r2SCAN+rVV10 gives NaBeTiTe3 in P21/m a site moments (Ti) of 0.91 μB.
r2SCAN meta-GGA gives Fe6CoPd5 in Immm a site moments (Co) of 1.90 μB.